First-principles data

Formula, Space group, Case, Theory, Result
NaMnBi, "P4/nmm, no. 129", spins: c, r2SCAN with spin-orbit coupling, "electronic band gap (r2SCAN meta-GGA, SOC included) 0.48 eV"
antimony tritelluride, "P-3m1, no. 164", -, r2SCAN with spin-orbit coupling, "electronic band gap (r2SCAN meta-GGA, SOC included) 0.08 eV"
TlOBr, "Pmmn, no. 59", -, r2SCAN with spin-orbit coupling, "electronic band gap (r2SCAN meta-GGA, SOC included) 0.96 eV"
hexagonal GST-124, -, -, r2SCAN with spin-orbit coupling, "electronic band gap (r2SCAN meta-GGA, SOC included) 0.08 eV"
1T-platinum ditelluride, -, -, r2SCAN with spin-orbit coupling, "electronic band gap (r2SCAN meta-GGA, SOC included) 0.00 eV; r2SCAN topological gap 0.00 eV"